Formula  Symmetry  Case  Functional  Remark  Result
Al10Si2O19  Pm  electrons  HSE06 with spin–orbit coupling  -  thermopower at 900 K for a doping level of 1e+18 cm⁻³ -560 μV/K; thermopower at 900 K for a doping level of 1e+19 cm⁻³ -362 μV/K; thermopower at 900 K for a doping level of 1e+20 cm⁻³ -170 μV/K
In₂CaSr₂As₄  C2/m  holes  HSE06 with spin–orbit coupling  -  thermopower at 900 K for a doping level of 1e+18 cm⁻³ 126 μV/K; thermopower at 900 K for a doping level of 1e+19 cm⁻³ 421 μV/K; thermopower at 900 K for a doping level of 1e+20 cm⁻³ 246 μV/K; thermopower at 900 K for a doping level of 1e+21 cm⁻³ 96 μV/K
Te₂Se  R3m  electrons  HSE06 with spin–orbit coupling  -  thermopower at 900 K for a doping level of 1e+18 cm⁻³ -61 μV/K; thermopower at 900 K for a doping level of 1e+19 cm⁻³ -212 μV/K; thermopower at 900 K for a doping level of 1e+20 cm⁻³ -200 μV/K; thermopower at 900 K for a doping level of 1e+21 cm⁻³ -75 μV/K
LiP₅  Pna2₁  electrons  HSE06 with spin–orbit coupling  -  thermopower at 900 K for a doping level of 1e+18 cm⁻³ -678 μV/K; thermopower at 900 K for a doping level of 1e+19 cm⁻³ -481 μV/K; thermopower at 900 K for a doping level of 1e+20 cm⁻³ -289 μV/K; thermopower at 900 K for a doping level of 1e+21 cm⁻³ -133 μV/K
Ag₅LaBa₂S₆  C2/m  holes  HSE06 with spin–orbit coupling  -  thermopower at 900 K for a doping level of 1e+18 cm⁻³ 696 μV/K; thermopower at 900 K for a doping level of 1e+19 cm⁻³ 498 μV/K; thermopower at 900 K for a doping level of 1e+20 cm⁻³ 305 μV/K; thermopower at 900 K for a doping level of 1e+21 cm⁻³ 143 μV/K
thortveitite-type zinc pyrovanadate  -  electrons  r2SCAN with spin–orbit coupling  -  thermopower at 900 K for a doping level of 1e+18 cm⁻³ -831 μV/K; thermopower at 900 K for a doping level of 1e+19 cm⁻³ -633 μV/K; thermopower at 900 K for a doping level of 1e+20 cm⁻³ -435 μV/K; thermopower at 900 K for a doping level of 1e+21 cm⁻³ -240 μV/K
scheelite-type calcium molybdate  -  electrons  r2SCAN with spin–orbit coupling  -  thermopower at 900 K for a doping level of 1e+18 cm⁻³ -778 μV/K; thermopower at 900 K for a doping level of 1e+19 cm⁻³ -580 μV/K; thermopower at 900 K for a doping level of 1e+20 cm⁻³ -382 μV/K; thermopower at 900 K for a doping level of 1e+21 cm⁻³ -192 μV/K
ZnCa₃O₄  P4/mmm  electrons  HSE06 with spin–orbit coupling  -  thermopower at 900 K for a doping level of 1e+18 cm⁻³ -520 μV/K; thermopower at 900 K for a doping level of 1e+19 cm⁻³ -324 μV/K; thermopower at 900 K for a doping level of 1e+20 cm⁻³ -145 μV/K
Bi5CuS8  C2  electrons  r2SCAN with spin–orbit coupling  The undoped crystal's own electrons and holes change the coefficient by 10 μV/K or more up to 10¹⁹ per cm³ at 300 K, up to 10²⁰ at 600 K and up to 10²⁰ at 900 K, and the second set's often at heavier doping and lower temperature too. Those values hang on the overlap, and on giving electrons and holes the same relaxation time. r2SCAN can close a real gap. HSE06 gives these bands a gap of 0.32 eV  thermopower at 900 K for a doping level of 1e+18 cm⁻³ -23 μV/K; thermopower at 900 K for a doping level of 1e+19 cm⁻³ -28 μV/K; thermopower at 900 K for a doping level of 1e+20 cm⁻³ -60 μV/K
YScAs₂O₈  I4̄m2  electrons  r2SCAN with spin–orbit coupling  -  thermopower at 900 K for a doping level of 1e+18 cm⁻³ -658 μV/K; thermopower at 900 K for a doping level of 1e+19 cm⁻³ -461 μV/K; thermopower at 900 K for a doping level of 1e+20 cm⁻³ -274 μV/K; thermopower at 900 K for a doping level of 1e+21 cm⁻³ -123 μV/K
LiHgPO4  P-421m  holes  HSE06 with spin–orbit coupling  -  thermopower at 900 K for a doping level of 1e+18 cm⁻³ 810 μV/K; thermopower at 900 K for a doping level of 1e+19 cm⁻³ 611 μV/K; thermopower at 900 K for a doping level of 1e+20 cm⁻³ 413 μV/K; thermopower at 900 K for a doping level of 1e+21 cm⁻³ 214 μV/K
La₂NCl₃  Ibam  electrons  HSE06 with spin–orbit coupling  -  thermopower at 900 K for a doping level of 1e+18 cm⁻³ -709 μV/K; thermopower at 900 K for a doping level of 1e+19 cm⁻³ -511 μV/K; thermopower at 900 K for a doping level of 1e+20 cm⁻³ -315 μV/K; thermopower at 900 K for a doping level of 1e+21 cm⁻³ -134 μV/K
majindeite (Mo₃Mg₂O₈)  -  electrons  r2SCAN+U with spin–orbit coupling  The electrons are so heavy that they may hop rather than move in bands, which the calculation assumes  thermopower at 900 K for a doping level of 1e+18 cm⁻³ -847 μV/K; thermopower at 900 K for a doping level of 1e+19 cm⁻³ -648 μV/K; thermopower at 900 K for a doping level of 1e+20 cm⁻³ -450 μV/K; thermopower at 900 K for a doping level of 1e+21 cm⁻³ -249 μV/K
ordered Mg₀.₅Zn₀.₅O  Pmc2₁  holes  r2SCAN with spin–orbit coupling  -  thermopower at 900 K for a doping level of 1e+18 cm⁻³ 860 μV/K; thermopower at 900 K for a doping level of 1e+19 cm⁻³ 662 μV/K; thermopower at 900 K for a doping level of 1e+20 cm⁻³ 464 μV/K; thermopower at 900 K for a doping level of 1e+21 cm⁻³ 270 μV/K
stannite InZn₂CuSe₄  -  electrons  HSE06 with spin–orbit coupling  -  thermopower at 900 K for a doping level of 1e+18 cm⁻³ -372 μV/K; thermopower at 900 K for a doping level of 1e+19 cm⁻³ -188 μV/K; thermopower at 900 K for a doping level of 1e+20 cm⁻³ -65 μV/K
wurtzite-stannite SnHgAg₂Se₄  -  holes  r2SCAN with spin–orbit coupling  The undoped crystal's own electrons and holes change the coefficient by 10 μV/K or more up to 10¹⁹ per cm³ at 300 K, up to 10²⁰ at 600 K and up to 10²⁰ at 900 K, and the second set's often at heavier doping and lower temperature too. Those values, of which some even have their sign reversed, hang on the gap, and on giving electrons and holes the same relaxation time. r2SCAN usually makes a gap too narrow. HSE06 gives these bands a gap of 0.41 eV  thermopower at 900 K for a doping level of 1e+18 cm⁻³ -56 μV/K; thermopower at 900 K for a doping level of 1e+19 cm⁻³ -26 μV/K; thermopower at 900 K for a doping level of 1e+20 cm⁻³ 163 μV/K; thermopower at 900 K for a doping level of 1e+21 cm⁻³ 127 μV/K
RaF2  Fm-3m  electrons  HSE06 with spin–orbit coupling  -  thermopower at 900 K for a doping level of 1e+18 cm⁻³ -526 μV/K; thermopower at 900 K for a doping level of 1e+19 cm⁻³ -330 μV/K; thermopower at 900 K for a doping level of 1e+20 cm⁻³ -149 μV/K
Hf₇CeO₁₆  P1̄  electrons  r2SCAN with spin–orbit coupling  The electrons are so heavy that they may hop rather than move in bands, which the calculation assumes  thermopower at 900 K for a doping level of 1e+18 cm⁻³ -782 μV/K; thermopower at 900 K for a doping level of 1e+19 cm⁻³ -584 μV/K; thermopower at 900 K for a doping level of 1e+20 cm⁻³ -385 μV/K; thermopower at 900 K for a doping level of 1e+21 cm⁻³ -181 μV/K
BiTa2O6F  Imma  electrons  r2SCAN with spin–orbit coupling  -  thermopower at 900 K for a doping level of 1e+18 cm⁻³ -682 μV/K; thermopower at 900 K for a doping level of 1e+19 cm⁻³ -484 μV/K; thermopower at 900 K for a doping level of 1e+20 cm⁻³ -294 μV/K; thermopower at 900 K for a doping level of 1e+21 cm⁻³ -140 μV/K
BaCuTeF  P4/nmm  holes  HSE06 with spin–orbit coupling  -  thermopower at 900 K for a doping level of 1e+18 cm⁻³ 614 μV/K; thermopower at 900 K for a doping level of 1e+19 cm⁻³ 416 μV/K; thermopower at 900 K for a doping level of 1e+20 cm⁻³ 225 μV/K; thermopower at 900 K for a doping level of 1e+21 cm⁻³ 94 μV/K
Rb₂Te₅  C2/m  holes  r2SCAN with spin–orbit coupling  The undoped crystal's own electrons and holes change the coefficient by 10 μV/K or more up to 10¹⁸ per cm³ at 600 K and up to 10¹⁹ at 900 K, and the second set's often at heavier doping and lower temperature too. Those values, of which some even have their sign reversed, hang on the gap, and on giving electrons and holes the same relaxation time. r2SCAN usually makes a gap too narrow. HSE06 gives these bands a gap of 0.76 eV  thermopower at 900 K for a doping level of 1e+18 cm⁻³ -171 μV/K; thermopower at 900 K for a doping level of 1e+19 cm⁻³ 68 μV/K; thermopower at 900 K for a doping level of 1e+20 cm⁻³ 226 μV/K; thermopower at 900 K for a doping level of 1e+21 cm⁻³ 115 μV/K
Ca2CuZn2P3  P63/mmc  electrons  r2SCAN with spin–orbit coupling  The undoped crystal's own electrons and holes change the coefficient by 10 μV/K or more up to 10¹⁹ per cm³ at 600 K and up to 10²⁰ at 900 K, and the second set's often at heavier doping and lower temperature too. Those values, of which some even have their sign reversed, hang on the gap, and on giving electrons and holes the same relaxation time. r2SCAN usually makes a gap too narrow. HSE06 gives these bands a gap of 0.88 eV  thermopower at 900 K for a doping level of 1e+19 cm⁻³ -128 μV/K; thermopower at 900 K for a doping level of 1e+20 cm⁻³ -322 μV/K; thermopower at 900 K for a doping level of 1e+21 cm⁻³ -158 μV/K
double perovskite YBa₂SbO₆  -  holes  HSE06 with spin–orbit coupling  -  thermopower at 900 K for a doping level of 1e+18 cm⁻³ 843 μV/K; thermopower at 900 K for a doping level of 1e+19 cm⁻³ 645 μV/K; thermopower at 900 K for a doping level of 1e+20 cm⁻³ 446 μV/K; thermopower at 900 K for a doping level of 1e+21 cm⁻³ 248 μV/K
Sr₃GeS₄  Pmn2₁  electrons  HSE06 with spin–orbit coupling  -  thermopower at 900 K for a doping level of 1e+18 cm⁻³ -627 μV/K; thermopower at 900 K for a doping level of 1e+19 cm⁻³ -429 μV/K; thermopower at 900 K for a doping level of 1e+20 cm⁻³ -239 μV/K; thermopower at 900 K for a doping level of 1e+21 cm⁻³ -107 μV/K
Sn₂Ag₃Ge₃P₆  I4̄3m  holes  HSE06 with spin–orbit coupling  -  thermopower at 900 K for a doping level of 1e+18 cm⁻³ -70 μV/K; thermopower at 900 K for a doping level of 1e+19 cm⁻³ 63 μV/K; thermopower at 900 K for a doping level of 1e+20 cm⁻³ 265 μV/K; thermopower at 900 K for a doping level of 1e+21 cm⁻³ 73 μV/K
orthorhombic cesium lead tribromide  -  electrons  HSE06 with spin–orbit coupling  -  thermopower at 900 K for a doping level of 1e+18 cm⁻³ -662 μV/K; thermopower at 900 K for a doping level of 1e+19 cm⁻³ -464 μV/K; thermopower at 900 K for a doping level of 1e+20 cm⁻³ -267 μV/K; thermopower at 900 K for a doping level of 1e+21 cm⁻³ -88 μV/K
Bi₂Ca₂O₂Se₃  C2/m  holes  r2SCAN with spin–orbit coupling  The undoped crystal's own electrons and holes change the coefficient by 10 μV/K or more up to 10¹⁸ per cm³ at 900 K, and the second set's often at heavier doping and lower temperature too. Those values hang on the gap, and on giving electrons and holes the same relaxation time. r2SCAN usually makes a gap too narrow. HSE06 gives these bands a gap of 0.97 eV  thermopower at 900 K for a doping level of 1e+18 cm⁻³ 365 μV/K; thermopower at 900 K for a doping level of 1e+19 cm⁻³ 379 μV/K; thermopower at 900 K for a doping level of 1e+20 cm⁻³ 209 μV/K; thermopower at 900 K for a doping level of 1e+21 cm⁻³ 79 μV/K
GaAgTeS  Cc  holes  HSE06 with spin–orbit coupling  -  thermopower at 900 K for a doping level of 1e+18 cm⁻³ 657 μV/K; thermopower at 900 K for a doping level of 1e+19 cm⁻³ 461 μV/K; thermopower at 900 K for a doping level of 1e+20 cm⁻³ 279 μV/K; thermopower at 900 K for a doping level of 1e+21 cm⁻³ 139 μV/K
InTaP₂O₈  C2/m  holes  r2SCAN with spin–orbit coupling  -  thermopower at 900 K for a doping level of 1e+18 cm⁻³ 806 μV/K; thermopower at 900 K for a doping level of 1e+19 cm⁻³ 608 μV/K; thermopower at 900 K for a doping level of 1e+20 cm⁻³ 409 μV/K; thermopower at 900 K for a doping level of 1e+21 cm⁻³ 207 μV/K
Hg₃SiS₂F₆  P3̄m1  holes  r2SCAN with spin–orbit coupling  -  thermopower at 900 K for a doping level of 1e+18 cm⁻³ 858 μV/K; thermopower at 900 K for a doping level of 1e+19 cm⁻³ 660 μV/K; thermopower at 900 K for a doping level of 1e+20 cm⁻³ 462 μV/K; thermopower at 900 K for a doping level of 1e+21 cm⁻³ 265 μV/K
ScGa3N4  Cm  electrons  r2SCAN with spin–orbit coupling  -  thermopower at 900 K for a doping level of 1e+18 cm⁻³ -446 μV/K; thermopower at 900 K for a doping level of 1e+19 cm⁻³ -253 μV/K; thermopower at 900 K for a doping level of 1e+20 cm⁻³ -96 μV/K
Nb3Cr3C  Fd-3m  electrons  r2SCAN with spin–orbit coupling  The undoped crystal's own electrons and holes change the coefficient by 10 μV/K or more up to 10²¹ per cm³ at 300 K, up to 10²¹ at 600 K and up to 10²¹ at 900 K, and the second set's often at heavier doping and lower temperature too. Those values hang on the overlap, and on giving electrons and holes the same relaxation time. r2SCAN can close a real gap. HSE06 gives these bands no gap  thermopower at 900 K for a doping level of 1e+18 cm⁻³ -17 μV/K; thermopower at 900 K for a doping level of 1e+19 cm⁻³ -17 μV/K; thermopower at 900 K for a doping level of 1e+20 cm⁻³ -18 μV/K; thermopower at 900 K for a doping level of 1e+21 cm⁻³ -29 μV/K